Simulation summary

Calculations on HoAu2Si2 (I4/mmm, No. 139) with DFT (r2SCAN) yield a density of states at the Fermi level of 0.23 per eV per atom.
Calculations on AgTeCl (C2/m, No. 12) with r2SCAN+rVV10 yield a mean imaginary part of the interband dielectric function from 800 to 2500 nm of 5.4.
With DFT (r2SCAN), we obtain for Sr4Zn2In (R-3m, No. 166) a ρλ along the worst axis of 28.4 ×10⁻¹⁶ Ω m².
With r2SCAN shifted to the HSE06 gap, we obtain for IrAsSe (Pca21, No. 29) a theoretical absorption onset relative to the band gap of 0.75 eV, a photon energy hν at the 10 per micron onset of direct absorption of 2.73 eV, a direct absorption coefficient at 589 nm of 0.00 per μm and a theoretical maximum power conversion efficiency of a 0.5 μm thick solar cell from direct absorption of 6.2 %.
Calculations on Mg3RhSn (Cmcm, No. 63) with DFT (r2SCAN) yield a 450 nm reflectance of 56 %, a 550 nm reflectance of 53 %, a 633 nm reflectance of 48 % and a 650 nm reflectance of 48 %.
With r2SCAN+rVV10, we obtain for BaMg5Bi4 (P-3m1) a slope of Eg versus pressure of 14.0 meV/GPa, a theoretical band gap volume deformation potential of -0.55 eV, a theoretical aV (lowest direct gap) of -3.57 eV and a B of 39.3 GPa.
With r2SCAN+rVV10, we obtain for the NaCl-type InTe (100)/hexagonal BaAgP (10-10) interface a d_min (film–substrate) of 2.85 Å and a dipole-induced potential shift at the interface of 0.742 eV.
Calculations on CaYAuZn (P4mm, No. 99) with DFT (r2SCAN) yield a color coordinate L* of 75, a CIE a* of 5, a CIELAB yellow-blue coordinate b* of 8 and a C*ab of 10.